Computed values

| crystal | symmetry | functional | remark | alloy formation energy referenced to the P3221 phases of sulfur and tellurium [meV/atom] |
|---|---|---|---|---|
| tellurium disulfide | C2 | DFT (LDA) | doubtful: the cell and its end members may not have kept one structure | 40.50 |